At the PET-OMat-S (machine-learned potential) level, AlMo<sub>5</sub> (Cmmm) shows a volume per atom of 16 Å^3/atom.
According to HISS, SrRuO<sub>4</sub>F (C2/m) has a volume per atom of 19 Å^3/atom.
According to PBEsol + SOC, SrHgSn (P6<sub>3</sub>mc) has a Drude plasma frequency in the a direction of 1.8 eV and a c-axis plasma frequency of 1.1 eV.
According to r²SCAN, Tm<sub>3</sub>Pd<sub>4</sub>Ge<sub>4</sub> (Immm) has an average atomic basin volume of thulium from Bader analysis of 15.2 Å3, an average atomic basin volume of palladium from Bader analysis of 19.1 Å3 and an average atomic basin volume of germanium from Bader analysis of 19.3 Å3.
According to r²SCAN, Y2Au2GeSi (P3m1) has a Drude plasma energy ħΩ_p of 2.08 eV, a root mean square (RMS) electron velocity on the Fermi surface of 3.42 ×10⁵ m/s, a λ × ρ<sub>0</sub> of 52.0 ×10⁻¹⁶ Ω m², a plasma frequency along the direction where it is lowest of 1.59 eV, a maximum plasma frequency of 2.29 eV and a resistivity × MFP along the best axis of 46.6 ×10⁻¹⁶ Ω m².
According to MACE-MPA-0 (machine-learned potential), Ti<sub>2</sub>MoPd (P4/mmm) has a C<sub>44</sub> of 42.82 GPa, a Poisson's ratio (Voigt–Reuss–Hill average) of 0.346, a polycrystalline P-wave velocity of 5.369 km/s, a transverse sound velocity v<sub>t</sub> of the polycrystalline aggregate of 2.605 km/s and a Debye temperature from elastic constants of 346.8 K.
According to r2SCAN+rVV10, BP4S3Br3 (P21/m) has an elastic tensor component C<sub>46</sub> of -1.7 GPa.
At the r²SCAN level, an electron trapped by its own lattice distortion in CsK<sub>2</sub>Ho(PO<sub>4</sub>)<sub>2</sub> (P-3m1) shows a self-trapping energy of 0.16 eV, an energy level below the conduction band minimum of 1.49 eV and a lattice distortion energy of 1.33 eV.
At the HSE06 level, monoclinic In1 P1 S2 Se2 (C2) shows an electronic dielectric constant of 5.66, an optical index n of 2.38, a birefringence Δn of 0.057, a sub-bandgap reflectance of 0.166 and an optical polarizability of 22.6 Å³ per formula unit.
According to r2SCAN+rVV10 shifted to the HSE06 gap, C6H16N6O6 (P21/c) has a direct absorption edge (α = 1 μm⁻¹) of 4.81 eV, a calculated onset–gap separation (E<sub>onset</sub> − E<sub>gap</sub>) of 0.60 eV, a direct absorption edge (α = 10 μm⁻¹) of 4.89 eV, a linear absorption coefficient (direct transitions, 589 nm) of 0.00 per μm and an ideal PCE at 0.5 μm absorber thickness (direct transitions only) of 0.0 %.
At the r²SCAN level, Pd<sub>2</sub>PtCu (Cmmm) shows an average imaginary part of the interband relative permittivity (800–2500 nm) of 41.
At the r2SCAN+rVV10 level, C<sub>10</sub>H<sub>8</sub>Br<sub>2</sub>CdI<sub>2</sub>N<sub>2</sub> (P2<sub>1</sub>/c) shows a linear pressure coefficient of E<sub>g</sub> of 28.7 meV/GPa, a calculated band-gap deformation potential dE_g/d ln V of -0.28 eV, a calculated rate of change of the minimum vertical gap with the natural logarithm of volume of 0.63 eV and a bulk modulus under hydrostatic loading of 9.7 GPa.
According to r2SCAN+U, Mg<sub>31</sub>NiO<sub>32</sub> (Pm-3m) has a width of the fully spin-polarized energy window below the VBM of 0.36 eV and a conduction band edge splitting ΔE<sub>c</sub> between spin channels of 0.84 eV.
At the LDA level, Y<sub>2</sub>InSbTe<sub>6</sub> (Cm) shows a formation energy per atom of -0.8 eV atom⁻¹.
At the r2SCAN + SOC level, negative charge carriers (e⁻) in zirconium phosphite (P-3) shows a thermopower at 600 K for a doping level of 1e+18 cm⁻³ of -666 μV/K, a thermopower at 600 K for a doping level of 1e+19 cm⁻³ of -468 μV/K, a thermopower at 600 K for a doping level of 1e+20 cm⁻³ of -278 μV/K and a thermopower at 600 K for a doping level of 1e+21 cm⁻³ of -136 μV/K.
At the SOGGA level, neutral Zr on the Ti site (Zr<sub>Ti</sub>) in MgZr<sub>2</sub>Ti (P4/mmm) (periodic cell with 36 atoms) shows a near-Fermi-level density of states (DOS, window half-width ≈ 0.4 eV) of 0.956 states/eV per atom.